Ag1 Cs1 Te1 (No. 51); derived from HSE06, and from the study of doping limits (r²SCAN, against HSE06's band edges); span between the two doping limits 1.35 eV
Ge1 Hf1 Te3 (No. 62); derived from HSE06, and from the study of doping limits (r²SCAN+rVV10, against HSE06's band edges); span between the two doping limits 0.97 eV
ordered MgSe0.5S0.5 (No. 160); derived from HSE06, and from the study of doping limits (r²SCAN+rVV10, against HSE06's band edges); span between the two doping limits 4.09 eV